Calculated properties

* cubic InAs (110) covered by α2-Ti3Al (10-10): r²SCAN+rVV10 with HSE06 band edges (remark: this method failed a lab check: a barrier's change between two metals on one substrate) n-type Schottky barrier -0.39 eV, p-type Schottky barrier 0.68 eV